ZrNbSiC (space group P-6m2) | PET-MAD-S 1.6 (machine-learned potential) | cell volume V (Z = 2): 120.1 Å³ | volume per atom: 15.01 Å³
Ba<sub>2</sub>P (space group Fd-3m) | DFT-r2SCAN | volume of the unit cell: 2401 Å³ | number of formula units Z: 16
BaSi<sub>2</sub>O<sub>2</sub>N<sub>2</sub> (space group Cmc2<sub>1</sub>) | DFT-r2SCAN | cell volume (Z = 4): 371.6 Å³
Fr2NaBiH2F4 (space group I4/mmm) | DFT-r2SCAN | volume of the unit cell: 398.4 Å³ | number of formula units Z: 2
RaZn2P2 (space group P-3m1) | PET-MAD-S 1.6 (machine-learned potential) | conventional cell volume: 115.7 Å³ | number of atoms in the cell: 5
Ca<sub>2</sub>(CN<sub>2</sub>)F<sub>2</sub> (space group P-3m1) | DFT-r2SCAN | unit-cell volume (7 atoms): 98.84 Å³ | volume per atom: 14.12 Å³
LiMg6GaO8 (space group Fm-3m) | DFT-r2SCAN | volume of the conventional unit cell: 587.5 Å³ | number of atoms in the cell: 64
Y2Mo3O12 (space group Pba2) | DFT-r2SCAN | conventional cell volume (Z = 4): 1132 Å³